Computed values

| crystal | symmetry | method | result |
|---|---|---|---|
| SrEuHf2O6 | Cmmm, orthorhombic | r2SCAN shifted to the HSE06 gap | refractive index at 589 nm (along a) 2.09; refractive index at 589 nm (along b) 2.09; refractive index at 589 nm (along c) 2.10 |
| Sr2HgSbP | Cmc21, orthorhombic | r2SCAN+rVV10 shifted to the HSE06 gap | refractive index at 589 nm (along a) 4.17; refractive index at 589 nm (along b) 3.59; refractive index at 589 nm (along c) 3.94 |
| LiTlSrCl4 | P21/m, monoclinic | r2SCAN shifted to the HSE06 gap+SOC | refractive index at 589 nm (along b) 1.83; refractive index at 589 nm (nearly perpendicular to the bc plane) 1.83; refractive index at 589 nm (at 6° from c) 1.88 |
| CuScTe2 | P3m1 | r2SCAN+rVV10 shifted to the HSE06 gap | refractive index at 589 nm (across c) 4.26; refractive index at 589 nm (along c) 4.25 |
| C12H10AgN3O5 | C2, monoclinic | r2SCAN+rVV10 shifted to the HSE06 gap | refractive index at 589 nm (at 24° from c) 1.61; refractive index at 589 nm (at 25° from a) 1.93; refractive index at 589 nm (along b) 1.98 |
| C9H11NO3S | P-1, triclinic | r2SCAN+rVV10 shifted to the HSE06 gap | refractive index at 589 nm (at 19° from c) 1.66; refractive index at 589 nm (at 34° from b) 1.78; refractive index at 589 nm (at 49° from a) 1.81 |
| La4Mn3TiO12 | P-1 | r2SCAN+U shifted to the HSE06 gap | refractive index at 589 nm (at 43° from b) 2.35; refractive index at 589 nm (at 43° from a) 2.74; refractive index at 589 nm (nearly perpendicular to the ab plane) 3.40 |
| CaY2F8 | C2/m | r2SCAN shifted to the HSE06 gap | refractive index at 589 nm (at 25° from c) 1.52; refractive index at 589 nm (at 11° from a) 1.54; refractive index at 589 nm (along b) 1.55 |
| K2Sc2NpS6 | C2/m, monoclinic | r2SCAN+rVV10 shifted to the HSE06 gap | refractive index at 589 nm (perpendicular to the ab plane) 2.11; refractive index at 589 nm (at 6° from a) 2.35; refractive index at 589 nm (at 6° from b) 2.36 |
| Tl3Er2YSe6 | C2/m, monoclinic | r2SCAN+rVV10 shifted to the HSE06 gap | refractive index at 589 nm (along a) 2.93; refractive index at 589 nm (along b) 2.93; refractive index at 589 nm (perpendicular to the ab plane) 3.07 |
| ordered TlBr0.5Cl0.5 | P4/mmm, tetragonal | r2SCAN+rVV10 shifted to the HSE06 gap | refractive index at 589 nm (across c) 2.27; refractive index at 589 nm (along c) 2.26 |
| Rb2NaZrOF5 | I4mm, tetragonal | r2SCAN shifted to the HSE06 gap | refractive index at 589 nm (across c) 1.50; refractive index at 589 nm (along c) 1.59 |
| C3H5N | Pnma, orthorhombic | r2SCAN+rVV10 shifted to the HSE06 gap | refractive index at 589 nm (along a) 1.51; refractive index at 589 nm (along b) 1.50; refractive index at 589 nm (along c) 1.73 |
| HgV4Cl8 | C2/m, monoclinic | r2SCAN+U shifted to the HSE06 gap | refractive index at 589 nm (at 5° from c) 1.97; refractive index at 589 nm (nearly perpendicular to the bc plane) 1.99; refractive index at 589 nm (along b) 2.07 |
| Cs2RbMnF6 | I4/m, tetragonal | r2SCAN+U shifted to the HSE06 gap | refractive index at 589 nm (across c) 1.53; refractive index at 589 nm (along c) 1.49 |
| LiMn2SnO6 | P1, triclinic | r2SCAN+U shifted to the HSE06 gap | refractive index at 589 nm (at 20° from a) 2.56; refractive index at 589 nm (at 15° from c) 2.71; refractive index at 589 nm (at 25° from b) 3.17 |
| C2H6Br2S | P21/c, monoclinic | r2SCAN+rVV10 shifted to the HSE06 gap | refractive index at 589 nm (nearly perpendicular to the bc plane) 1.73; refractive index at 589 nm (at 9° from c) 2.33; refractive index at 589 nm (along b) 2.34 |
| Be2(BO3)I | R-3c, rhombohedral | r2SCAN shifted to the HSE06 gap | refractive index at 589 nm (across c) 1.75; refractive index at 589 nm (along c) 1.91 |
| C18H15CrNO3 | P-1, triclinic | r2SCAN+rVV10 shifted to the HSE06 gap | refractive index at 589 nm (at 40° from a) 1.81; refractive index at 589 nm (at 36° from c) 1.87; refractive index at 589 nm (at 53° from b) 2.01 |
| KTlIrF6 | P-31c, trigonal | r2SCAN shifted to the HSE06 gap | refractive index at 589 nm (across c) 1.87; refractive index at 589 nm (along c) 1.69 |
| NiAl2S4 | P4122, tetragonal | r2SCAN shifted to the HSE06 gap | refractive index at 589 nm (across c) 2.63; refractive index at 589 nm (along c) 2.57 |
| KCeI4 | C2/m, monoclinic | r2SCAN+rVV10 shifted to the HSE06 gap | refractive index at 589 nm (at 24° from a) 1.80; refractive index at 589 nm (along b) 1.83; refractive index at 589 nm (at 36° from c) 1.86 |
| C6H2Cl4InN2S4 | Cmcm, orthorhombic | r2SCAN+rVV10 shifted to the HSE06 gap | refractive index at 589 nm (along a) 2.79; refractive index at 589 nm (along b) 1.62; refractive index at 589 nm (along c) 1.57 |
| CsRbInBr3 | Cmmm | r2SCAN+rVV10 shifted to the HSE06 gap | refractive index at 589 nm (along a) 2.17; refractive index at 589 nm (along b) 2.01; refractive index at 589 nm (along c) 1.91 |